DFT results

## Mg5CdS6 (C2/m), (131) surface, ending in Mg5CdS6 over Mg5CdS6
r²SCAN results
computed surface band gap: 2.48 eV

## KErW2O8 (C2/c), (110) surface, ending in O over 2 O
r²SCAN results
remark: 4f levels left out
computed surface band gap: 3.64 eV

## CdNaO4V(110) surface (Cmcm, #63), terminated by a half layer of Cd, with O beneath
r²SCAN results
computed surface band gap: 3.33 eV

## As2Se2S (R-3m), (10-14) surface, ending in As over Se
r²SCAN+rVV10 results
computed surface band gap: 0.61 eV

## CaO4Se(110) surface (Cmce, #64), O-terminated, with O and CaSe beneath
r²SCAN results
computed surface band gap: 4.29 eV

## C5H10N7NaO2(011) surface (P-1, #2), terminated by H (out of NaC3H2N), with H (out of CH2), H (out of HN), CO (out of CNO), N, H, N (out of CNO), N (out of HN), CH (out of CH2), NaC3HN (out of NaC3H2N) and HN beneath
r²SCAN+rVV10 results
computed surface band gap: 5.34 eV

## BeLa3S7V(11-20) surface (P63, #173), La-terminated, with LaS2 beneath
r²SCAN results
computed surface band gap: 0.19 eV

## Pb2NbO2(SeO3)2Cl (P21), (100) surface, ending in O over Se
r²SCAN results
computed surface band gap: 2.77 eV

## RhScTe(100) surface (F-43m, #216), terminated by a half layer of Rh, with ScTe beneath
r²SCAN results
computed surface band gap: 0.46 eV

## BeP2(110) surface (C2/c, #15), terminated by 2 P, with BeP beneath
r²SCAN results
computed surface band gap: 0.87 eV